{"compound": "Pd19Tl5", "space_group": "Pmm2", "method": "r2SCAN meta-GGA", "cell volume V (Z = 1) [Å³]": 391.2}
{"compound": "Tl2PbCl4", "space_group": "C2/m", "method": "HSE06 hybrid DFT", "cell volume V (14 atoms) [Å³]": 508.4}
{"compound": "Sr2ZrSnO6", "space_group": "I4/m", "method": "SevenNet-0 (machine-learned potential)", "cell volume V [Å³]": 281.6, "number of formula units Z": 2}
{"compound": "monoclinic LaTaO4", "method": "r2SCAN meta-GGA", "cell volume V (Z = 4) [Å³]": 327.8}
{"compound": "YZn2Al", "space_group": "R-3m", "method": "optB88-vdW", "cell volume V (hexagonal axes, 12 atoms) [Å³]": 236.9, "volume per atom [Å³]": 19.74}
{"compound": "Sr3OS2", "space_group": "P-3m1", "method": "r2SCAN meta-GGA", "cell volume V [Å³]": 143.0, "number of atoms in the cell": 6, "volume per atom [Å³]": 23.83}
{"compound": "YbCd2", "space_group": "P63/mmc", "method": "GGA-PBEsol", "cell volume V [Å³]": 280.5, "number of formula units Z": 4, "volume per atom [Å³]": 23.38}
{"compound": "ZrGeSi2O8", "space_group": "P2/m", "method": "rigid-ion Morse (force field)", "cell volume V [Å³]": 116.1, "number of atoms in the cell": 12, "volume per atom [Å³]": 9.673}